Computed values

When monoclinic RuHfIBr5 (No. 8) is calculated with HSE06+BSE, the EX (lowest bright state) is 2.333 eV.
When hexagonal barium platinate (BaPtO3) (No. 182) is calculated with G0W0+BSE, the EX (lowest bright state) is 3.464 eV.